Calculated properties

KZnAs [P-6m2]
functional: r2SCAN+rVV10
E(VB) − E(VB−1): 0.00 eV

CaCd2Cl6 [R3]
functional: r2SCAN+rVV10
E(VB) − E(VB−1): 0.00 eV

FrNH2 [P21/m]
functional: r²SCAN
E(VB) − E(VB−1): 0.00 eV

PbZrO3 [Pnma]
functional: r²SCAN
E(VB) − E(VB−1): 0.00 eV

Ba2SrTi2O7 [I4/mmm]
functional: r²SCAN
E(VB) − E(VB−1): 0.00 eV

Ca2(BO3)Cl [P21/c]
functional: r²SCAN
E(VB) − E(VB−1): 0.00 eV

C14H17ClO3S [P21]
functional: r2SCAN+rVV10
E(VB) − E(VB−1): 0.00 eV

La3AuSiS7 [P63]
functional: r²SCAN
E(VB) − E(VB−1): 0.12 eV

thortveitite-type Zn2V2O7
functional: r²SCAN
E(VB) − E(VB−1): 0.28 eV

InSiPo [R-3m]
functional: r2SCAN+rVV10
E(VB) − E(VB−1): 0.02 eV

Mg2Ga2Se5 [P-3m1]
functional: r2SCAN+rVV10
E(VB) − E(VB−1): 0.00 eV

RbK3Na2As2 [P3m1]
functional: r2SCAN+rVV10
E(VB) − E(VB−1): 0.00 eV

Cs2TiI4Cl2 [C2/m]
functional: r2SCAN+rVV10
E(VB) − E(VB−1): 0.04 eV

SiSeS [Ima2]
functional: r2SCAN+rVV10
E(VB) − E(VB−1): 0.78 eV

C8H8N4O2S [Cc]
functional: r2SCAN+rVV10
E(VB) − E(VB−1): 0.00 eV

CsNaAl2Br8 [R-3]
functional: r2SCAN+rVV10
E(VB) − E(VB−1): 0.00 eV

NiPt2S4 [Fd-3m]
functional: r²SCAN
E(VB) − E(VB−1): 0.00 eV

Rb2N2Se [C2/c]
functional: r2SCAN+rVV10
E(VB) − E(VB−1): 0.00 eV

Sr4P2BrCl [P2/m]
functional: r2SCAN+rVV10
E(VB) − E(VB−1): 0.00 eV

HgAs [R-3m]
functional: r2SCAN+rVV10
E(VB) − E(VB−1): 0.56 eV

Li3Pb2PaSe6 [C2/m]
functional: r2SCAN+rVV10
E(VB) − E(VB−1): 0.61 eV

Sr2MgSnS5 [Cmc21]
functional: r²SCAN
E(VB) − E(VB−1): 0.00 eV

CeBiNSe2 [P4/nmm]
functional: r2SCAN+rVV10
E(VB) − E(VB−1): 0.00 eV

NaY(BH4)4 [C2221]
functional: r²SCAN
E(VB) − E(VB−1): 0.00 eV

Rb2MgHF3 [Immm]
functional: r²SCAN
E(VB) − E(VB−1): 2.65 eV

Ca2YPaN4 [P2/m]
functional: r²SCAN
E(VB) − E(VB−1): 0.17 eV

SmYBr3 [C2/m]
functional: r2SCAN+rVV10
E(VB) − E(VB−1): 0.15 eV

C13H14N4O5 [P-1]
functional: r2SCAN+rVV10
E(VB) − E(VB−1): 0.01 eV

KSr3Br7 [Cmcm]
functional: r2SCAN+rVV10
E(VB) − E(VB−1): 0.00 eV

C8H13NO7 [P-1]
functional: r2SCAN+rVV10
E(VB) − E(VB−1): 0.20 eV

CuAu-ordered InAlAs2 [P-4m2]
functional: r2SCAN+rVV10
E(VB) − E(VB−1): 0.00 eV

K5LiBi2 [P63/mmc]
functional: r2SCAN+rVV10
E(VB) − E(VB−1): 0.00 eV